Simulation summary

crystal & space group & functional & result \\
\hline
EuB6 & Pm-3m, cubic & r2SCAN meta-GGA & imaginary part of the dielectric constant due to interband transitions at 0.5 eV 16; imaginary part of the dielectric constant due to interband transitions at 0.75 eV 20; imaginary part of the dielectric constant due to interband transitions at 1 eV 11; imaginary part of the dielectric constant due to interband transitions at 1.25 eV 6.3; imaginary part of the dielectric constant due to interband transitions at 1.5 eV 3.9; imaginary part of the dielectric constant due to interband transitions at 2 eV 2.3 \\
GaFe4Ti & F-43m, cubic & r2SCAN meta-GGA & imaginary part of the dielectric constant due to interband transitions at 3 eV 17; imaginary part of the dielectric constant due to interband transitions at 5 eV 9.3 \\
Fe2TaB2 & I4/mmm, tetragonal & r2SCAN meta-GGA & imaginary part of the dielectric constant due to interband transitions at 3 eV 15; imaginary part of the dielectric constant due to interband transitions at 5 eV 10 \\
half-Heusler BiIrHf & - & r2SCAN meta-GGA & imaginary part of the dielectric constant due to interband transitions at 3 eV 23; imaginary part of the dielectric constant due to interband transitions at 5 eV 18 \\
ZrZnInGa & Pmmm & r2SCAN meta-GGA & imaginary part of the dielectric constant due to interband transitions at 0.5 eV 6.8; imaginary part of the dielectric constant due to interband transitions at 0.75 eV 11; imaginary part of the dielectric constant due to interband transitions at 1 eV 12; imaginary part of the dielectric constant due to interband transitions at 1.25 eV 12; imaginary part of the dielectric constant due to interband transitions at 1.5 eV 13; imaginary part of the dielectric constant due to interband transitions at 2 eV 31 \\
Bi2Rh2Ba & Fddd, orthorhombic & r²SCAN+rVV10 & imaginary part of the dielectric constant due to interband transitions at 3 eV 8.7; imaginary part of the dielectric constant due to interband transitions at 5 eV 8.3 \\
Au9Ag2Ba & R-3m, rhombohedral & r2SCAN meta-GGA & imaginary part of the dielectric constant due to interband transitions at 0.5 eV 70; imaginary part of the dielectric constant due to interband transitions at 0.75 eV 25; imaginary part of the dielectric constant due to interband transitions at 1 eV 23; imaginary part of the dielectric constant due to interband transitions at 1.25 eV 23; imaginary part of the dielectric constant due to interband transitions at 1.5 eV 21; imaginary part of the dielectric constant due to interband transitions at 2 eV 13 \\
Pd6ZrCa & P4/mmm, tetragonal & r2SCAN meta-GGA & imaginary part of the dielectric constant due to interband transitions at 3 eV 14; imaginary part of the dielectric constant due to interband transitions at 5 eV 7.8 \\
MgAg2Au & F-43m & r2SCAN meta-GGA & imaginary part of the dielectric constant due to interband transitions at 3 eV 4.1; imaginary part of the dielectric constant due to interband transitions at 5 eV 4.3 \\
Al4PdIr3La2 & P-4m2, tetragonal & r2SCAN meta-GGA & imaginary part of the dielectric constant due to interband transitions at 0.5 eV 75; imaginary part of the dielectric constant due to interband transitions at 0.75 eV 50; imaginary part of the dielectric constant due to interband transitions at 1 eV 32; imaginary part of the dielectric constant due to interband transitions at 1.25 eV 23; imaginary part of the dielectric constant due to interband transitions at 1.5 eV 21; imaginary part of the dielectric constant due to interband transitions at 2 eV 17 \\
Al4BeSc5 & P4/mmm, tetragonal & r2SCAN meta-GGA & imaginary part of the dielectric constant due to interband transitions at 0.5 eV 19; imaginary part of the dielectric constant due to interband transitions at 0.75 eV 18; imaginary part of the dielectric constant due to interband transitions at 1 eV 21; imaginary part of the dielectric constant due to interband transitions at 1.25 eV 30; imaginary part of the dielectric constant due to interband transitions at 1.5 eV 32; imaginary part of the dielectric constant due to interband transitions at 2 eV 25 \\
Ti4SnC2 & R-3m & r2SCAN meta-GGA & imaginary part of the dielectric constant due to interband transitions at 0.5 eV 52; imaginary part of the dielectric constant due to interband transitions at 0.75 eV 47; imaginary part of the dielectric constant due to interband transitions at 1 eV 36; imaginary part of the dielectric constant due to interband transitions at 1.25 eV 27; imaginary part of the dielectric constant due to interband transitions at 1.5 eV 21; imaginary part of the dielectric constant due to interband transitions at 2 eV 14 \\